Crystal, Space group, Method, Result
monoclinic Hg4Se3Te, Cm, PET-MAD-S 1.6 (machine-learned potential), cell volume V 499.2 Å³; number of formula units Z 2
rock-salt UN, -, r2SCAN+rVV10, cell volume (Z = 4) 117.0 Å³
trigonal Sn2PbSeTe2, P-3m1, GGA-PBE, unit cell volume (Z = 1) 191.4 Å³
rhombohedral KNbO3, R3m, GGA-PBEsol, unit cell volume (hexagonal axes) 192.2 Å³; number of atoms in the cell 15
trigonal Bi2Se, P-3m1, r2SCAN+rVV10, volume of the conventional unit cell (9 atoms) 285.6 Å³
orthorhombic SnPtS2Te2, Imm2, r²SCAN, unit-cell volume (24 atoms) 640.7 Å³; volume per atom 26.70 Å³
orthorhombic Na2Se3, Cmc21, PET-OMat-S (machine-learned potential), cell volume (20 atoms) 508.2 Å³
orthorhombic CaMn2O3, Immm, PET-OMat-S (machine-learned potential), volume of the conventional unit cell (12 atoms) 147.6 Å³
Ag6Cd2HgSn3S6Se6, P1, PET-OMAD-S (machine-learned potential), unit-cell volume 611.3 Å³; number of atoms in the cell 24
merwinite (Ca3MgSi2O8), -, r²SCAN, cell volume V (Z = 4) 655.2 Å³
monoclinic Tl4ZrTi2O8, C2/m, r2SCANh, unit cell volume 577.5 Å³; number of atoms in the cell 30
WNi6Al, P4/mmm, r²SCAN, conventional cell volume 90.32 Å³; number of atoms in the cell 8; volume per atom 11.29 Å³
Ta3Ni4, I4/mmm, GGA-PBEsol, cell volume (Z = 2) 189.2 Å³
Rb2YScSe4, P2/m, AM05, unit cell volume (8 atoms) 229.8 Å³
Ba4Al6O12Te, I-43m, MACE-MPA-0 (machine-learned potential), unit-cell volume (46 atoms) 916.6 Å³; volume per atom 19.93 Å³
triclinic Ca6La6AuGa17O6S36, P1, HSE, volume of the unit cell 1585 Å³; number of formula units Z 1
tetragonal CaZnSi2P4, I-4, r²SCAN, cell volume V 337.6 Å³; number of formula units Z 2
Mn4Pd8MgGaBi2, C2/m, r²SCAN, conventional cell volume (Z = 2) 528.8 Å³
tetragonal Ba2Nd2Cu2Ti2O11, P4/mmm, r2SCAN+U, unit cell volume 242.2 Å³; number of atoms in the cell 19; volume per atom 12.75 Å³
monoclinic ZnGaAlS2O2, C2, HISS, conventional cell volume (14 atoms) 228.8 Å³; volume per atom 16.34 Å³
D022 VNi3, I4/mmm, GGA-PBE, unit cell volume (8 atoms) 89.84 Å³
trigonal LiMg6CoTa4O18, P3, r2SCAN+rVV10, unit cell volume 311.7 Å³; number of formula units Z 1
rhombohedral LiAgPb2Br6, R3, r2SCAN+rVV10, unit-cell volume (hexagonal axes) 901.2 Å³; number of atoms in the cell 30; volume per atom 30.04 Å³
monoclinic Ba6Ag3Au, P21/m, r²SCAN, unit cell volume 854.6 Å³; number of formula units Z 2; volume per atom 42.73 Å³
monoclinic RbKI2O6, Pm, DFT-LDA, volume of the unit cell 164.4 Å³; number of formula units Z 1
monoclinic Cu3AgP4Se4, Pm, PET-OMat-S (machine-learned potential), unit cell volume 247.8 Å³; number of atoms in the cell 12; volume per atom 20.65 Å³
orthorhombic TiNbWRu, Pmmm, rev-vdW-DF2, unit cell volume 63.12 Å³; number of formula units Z 1
Mg3Zn2O5, R-3m, vdW-DF-cx, unit cell volume (hexagonal axes) 291.6 Å³; number of atoms in the cell 30
trigonal LaAl2Si2, P-3m1, GGA-PBEsol, cell volume V 106.2 Å³; number of atoms in the cell 5
trigonal LiCu3SSe, P3m1, GGA-PBEsol, volume of the unit cell (6 atoms) 118.0 Å³
Lu3FeSb, Pm-3m, HSEsol, cell volume V 120.3 Å³; number of atoms in the cell 5; volume per atom 24.06 Å³
rhombohedral SrCaNH, R3m, PET-OMAD-S (machine-learned potential), cell volume V (hexagonal axes) 207.2 Å³; number of atoms in the cell 12